Task: estimate the r2SCAN+rVV10 result for C16H12BrN [C2, #5].
Answer: electron effective mass at 28° from the normal to the ab plane 2.2 m₀, electron effective mass along the b axis 4.3 m₀ and effective electron mass m*e (∥ [10−1]) 28 m₀